DFT results

r2SCAN with HSE06's shift gives amorphous La-Al-Hf-O-N (cation ratio La:Al:Hf = 72:15:13, N/(N+O) = 0.41) (remark: a learned potential made the glass) a calculated optical band gap Eg from the Tauc plot of 3.112 eV and a RI at 633 nm of 2.329.
r2SCAN with HSE06's shift predicts that amorphous B0.39Al0.34Si0.27Ox (remark: a learned potential made the glass) has a calculated optical band gap Eg from the Tauc plot of 6.847 eV and a RI at 633 nm of 1.515.
r2SCAN with HSE06's shift predicts that amorphous Ge–As–Se (19 at.% Ge, 40 at.% As and 41 at.% Se) (remark: a learned potential made the glass; this method failed a lab check: Tauc gap, between like materials) has a calculated optical band gap Eg from the Tauc plot of 1.313 eV.
r2SCAN with HSE06's shift gives amorphous Hf74La26 oxynitride with 41% N (remark: a learned potential made the glass) a calculated optical band gap Eg from the Tauc plot of 3.301 eV and a RI at 633 nm of 2.370.
r2SCAN with HSE06's shift predicts that amorphous Ta0.63Ge0.21Si0.09W0.07Ox (remark: a learned potential made the glass) has a calculated optical band gap Eg from the Tauc plot of 4.646 eV and a RI at 633 nm of 1.967.
r2SCAN with HSE06's shift gives amorphous La0.49Hf0.31Al0.2Ox (remark: a learned potential made the glass) a calculated optical band gap Eg from the Tauc plot of 5.491 eV and a RI at 633 nm of 2.004.
r2SCAN with HSE06's shift gives amorphous Zr0.54Y0.26Mg0.11Nb0.09Ox (remark: a learned potential made the glass) a calculated optical band gap Eg from the Tauc plot of 4.729 eV and a RI at 633 nm of 2.126.
r2SCAN with HSE06's shift gives amorphous As27Si23Se50 (remark: a learned potential made the glass; this method failed a lab check: Tauc gap, between like materials) a calculated optical band gap Eg from the Tauc plot of 1.972 eV.
r2SCAN with HSE06's shift gives amorphous La0.66Hf0.29Al0.05Ox (remark: a learned potential made the glass) a calculated optical band gap Eg from the Tauc plot of 5.219 eV and a RI at 633 nm of 2.047.
r2SCAN with HSE06's shift predicts that amorphous As–Te–Se (24 at.% As, 37 at.% Te and 39 at.% Se) (remark: a learned potential made the glass; this method failed a lab check: Tauc gap, between like materials) has a calculated optical band gap Eg from the Tauc plot of 0.993 eV.
r2SCAN with HSE06's shift gives amorphous Hf64Mg26Al10 oxide (remark: a learned potential made the glass) a calculated optical band gap Eg from the Tauc plot of 5.636 eV and a RI at 633 nm of 1.981.
r2SCAN with HSE06's shift gives amorphous AlZrOx (Al:Zr = 92:8) (remark: a learned potential made the glass) a calculated optical band gap Eg from the Tauc plot of 5.591 eV and a RI at 633 nm of 1.722.
r2SCAN with HSE06's shift predicts that amorphous HfZrAlOx (Hf:Zr:Al = 82:10:8) (remark: a learned potential made the glass) has a calculated optical band gap Eg from the Tauc plot of 5.418 eV and a RI at 633 nm of 2.076.
r2SCAN with HSE06's shift gives amorphous Si–Se–S (13 at.% Si, 68 at.% Se and 19 at.% S) (remark: a learned potential made the glass; this method failed a lab check: Tauc gap, between like materials) a calculated optical band gap Eg from the Tauc plot of 1.617 eV.
r2SCAN with HSE06's shift predicts that amorphous Ge–Se–S (13 at.% Ge, 23 at.% Se and 64 at.% S) (remark: a learned potential made the glass; this method failed a lab check: Tauc gap, between like materials) has a calculated optical band gap Eg from the Tauc plot of 2.128 eV.
r2SCAN with HSE06's shift predicts that amorphous Si86P14 oxide (remark: a learned potential made the glass) has a calculated optical band gap Eg from the Tauc plot of 7.846 eV and a RI at 633 nm of 1.473.